Mg₂Pt₂Ga₃ (#12)
functional: r²SCAN
interband ε2 (0.5 eV): 42
interband ε2 (0.75 eV): 29
interband ε2 (1 eV): 28
interband ε2 (1.25 eV): 22
interband ε2 (1.5 eV): 20
interband ε2 (2 eV): 18

Mg₄Rh₂PdAg (#166)
functional: r²SCAN
interband ε2 (0.5 eV): 58
interband ε2 (0.75 eV): 33
interband ε2 (1 eV): 25
interband ε2 (1.25 eV): 22
interband ε2 (1.5 eV): 18
interband ε2 (2 eV): 15

Ni₇AlSb₂P₂ (#139)
functional: r²SCAN
interband ε2 (0.5 eV): 65
interband ε2 (0.75 eV): 57
interband ε2 (1 eV): 44
interband ε2 (1.25 eV): 47
interband ε2 (1.5 eV): 39
interband ε2 (2 eV): 19

Ti₂In₂C (#166)
functional: r²SCAN
interband ε2 (0.5 eV): 33
interband ε2 (0.75 eV): 33
interband ε2 (1 eV): 17
interband ε2 (1.25 eV): 17
interband ε2 (1.5 eV): 29
interband ε2 (2 eV): 23

Cu₁₅Al₄Ge (#123)
functional: r²SCAN
interband ε2 (3 eV): 11
interband ε2 (5 eV): 6.8

Ca2GaN (Cmcm)
functional: r²SCAN
interband ε2 (3 eV): 8.4
interband ε2 (5 eV): 5.3

La₃Al₄Ge₂ (#12)
functional: r²SCAN
interband ε2 (0.5 eV): 14
interband ε2 (0.75 eV): 20
interband ε2 (1 eV): 27
interband ε2 (1.25 eV): 31
interband ε2 (1.5 eV): 30
interband ε2 (2 eV): 16

LaCo (#166)
functional: r²SCAN+rVV10
interband ε2 (0.5 eV): 36
interband ε2 (0.75 eV): 25
interband ε2 (1 eV): 30
interband ε2 (1.25 eV): 27
interband ε2 (1.5 eV): 28
interband ε2 (2 eV): 23

Pd₄Pt₂Ag (#166)
functional: r²SCAN
interband ε2 (0.5 eV): 97
interband ε2 (0.75 eV): 55
interband ε2 (1 eV): 41
interband ε2 (1.25 eV): 33
interband ε2 (1.5 eV): 27
interband ε2 (2 eV): 17

Sr3Cu2O7 (I4/mmm)
functional: r²SCAN
interband ε2 (3 eV): 4.9
interband ε2 (5 eV): 0.36

Mn₄GeSiC₂ (#187)
functional: r²SCAN
interband ε2 (3 eV): 19
interband ε2 (5 eV): 14

LaPdZnAl₂ (#44)
functional: r²SCAN
interband ε2 (3 eV): 8.7
interband ε2 (5 eV): 8.3

NdTe₃ (neodymium tritelluride) (#63)
functional: r²SCAN+rVV10
interband ε2 (0.5 eV): 32
interband ε2 (0.75 eV): 30
interband ε2 (1 eV): 11
interband ε2 (1.25 eV): 5.7
interband ε2 (1.5 eV): 3.6
interband ε2 (2 eV): 2.3

NiRh3 (Pmmm)
functional: r²SCAN
interband ε2 (3 eV): 16
interband ε2 (5 eV): 4.3

Mg₂Ga₃Al₃ (#47)
functional: r²SCAN
interband ε2 (3 eV): 8.6
interband ε2 (5 eV): 1.6

Y₂ScAu (#44)
functional: r²SCAN
interband ε2 (0.5 eV): 71
interband ε2 (0.75 eV): 47
interband ε2 (1 eV): 30
interband ε2 (1.25 eV): 20
interband ε2 (1.5 eV): 19
interband ε2 (2 eV): 12